Within AMSET (on r²SCAN's bands), FeSbSe [P21/c] is found to have a μ<sub>n</sub> (photodiode) of 11.6 cm² V⁻¹ s⁻¹ and a hole mobility in the photodiode of 51.0 cm² V⁻¹ s⁻¹. Rb4In2S5 [P-1] was studied in AMSET (on r²SCAN's bands), where its μ<sub>n</sub> (photodiode) equals 16.3 cm² V⁻¹ s⁻¹ and its hole mobility in the photodiode equals 0.2 cm² V⁻¹ s⁻¹. Within AMSET (on HSE06's bands), CsZnInAs<sub>2</sub> [P4<sub>2</sub>/mmc, No. 131] is found to have a μ<sub>n</sub> (photodiode) of 61.5 cm² V⁻¹ s⁻¹ and a hole mobility in the photodiode of 16.9 cm² V⁻¹ s⁻¹. Within AMSET (on r²SCAN's bands), SrGe(BO3)2 [R-3] is found to have a μ<sub>n</sub> (photodiode) of 7.5 cm² V⁻¹ s⁻¹ and a hole mobility in the photodiode of 1.2 cm² V⁻¹ s⁻¹.